Ti2Co3Ga (space group P-3m1) by DFT-r2SCAN -> shortest Ti–Co distance 2.46 Å, shortest Co–Ga distance 2.50 Å
L12 Pt3Ga (space group Pm-3m), +6.75% shear strain between [110] and [001] by PET-OMat-S (machine-learned potential) -> strain-induced change in total energy 19.10 meV per atom, shear stress τ 5.932 GPa
Cu2GeTe3(010) on top of cubic GeTe(110) by r²SCAN+rVV10 -> minimum distance across the interface d_min 2.60 Å, interface dipole barrier -0.16 eV
HfTiRh2Sb2 (space group Pm) by DFT-r2SCAN -> convex hull distance ΔE_hull 7 meV per atom, cohesive energy 5.49 eV/atom, crystallographic density Dx 9.47 g/cm3, formation energy per atom including spin-orbit coupling -0.988 eV/atom
TaHSeS (space group R3m) by r²SCAN + spin-orbit coupling -> spin-orbit-induced spin splitting in the valence band 130 meV, SOC-induced conduction-band spin splitting 150 meV
Sr2GeSe4 (space group Ama2), N on Se's site, site 4b at 0.25 0.08 0.81 by DFT-HSE06 -> E(+2/+1) - E_VBM 0.16 eV, E_CBM - E(+2/+1) 2.55 eV, E(+1/0) - E_VBM 0.45 eV, E_CBM - E(+1/0) 2.25 eV, E(0/−1) - E_VBM 0.86 eV, E_CBM - E(0/−1) 1.84 eV
BaNiIrSi2 (space group I-4m2) by DFT-r2SCAN -> C_abs/V of a small sphere in water (400–700 nm) 23 μm²/μm³, C_abs/V of a small sphere in water (700–1350 nm) 6.5 μm²/μm³
SrMg2As2(0001) on top of ZnSe(110) by r²SCAN+rVV10 -> work of separation (WoS) 0.684 J/m^2, minimum distance across the interface d_min 2.51 Å, interface dipole barrier -1.28 eV